{"compound": "Cu(NH3)Cl", "space_group": "I213", "method": "r²SCAN+rVV10", "field gradient Vzz (Cl) [×10²¹ V/m²]": 8.88, "field gradient's asymmetry (Cl)": 0.00, "quadrupole coupling size (Cl) [MHz]": 17.5, "highest NQR line (Cl) [MHz]": 8.77}